DFT-r2SCAN gives a random alloy of GaP0.933N0.067 (P63mc) an alloy formation energy relative to the end members of 42.8 meV per atom, an alloy interaction parameter of 1.377 eV per shared site, a ρ of 4.23 g cm⁻³ and a volume in excess of the Vegard's law prediction of -0.1 %.

DFT-r2SCAN predicts that the random-alloy phase of AlGaP (Al fraction 0.892) (F$\bar{4}$3m) has an alloy formation energy relative to the end members of 1.1 meV per atom, an alloy interaction parameter of 0.023 eV per shared site, a ρ of 2.53 g cm⁻³ and a volume in excess of the Vegard's law prediction of 0.0 %.

DFT-r2SCAN predicts that the random-alloy phase of Y$_{0.875}$Bi$_{0.125}$VO$_{4}$ (I4$_{1}$/amd) has an alloy formation energy relative to the end members of 1.4 meV per atom, an alloy interaction parameter of 0.078 eV per shared site, a ρ of 4.51 g cm⁻³ and a volume in excess of the Vegard's law prediction of 0.0 %.

DFT-r2SCAN gives a random alloy of SrAg1.5Rh0.5Ge2 (I4/mmm) an alloy formation energy relative to the end members of 46.6 meV per atom, an alloy interaction parameter of 0.621 eV per shared site, a ρ of 7.10 g cm⁻³ and a volume in excess of the Vegard's law prediction of -0.1 %.